DFT results

Crystal  Space group  System  Theory  Site-averaged isomer shift δIS (rel. to InSb) [mm/s]
Ca2MnPd3Sb4  P-4m2, #115  121Sb Mössbauer effect  r²SCAN  0.47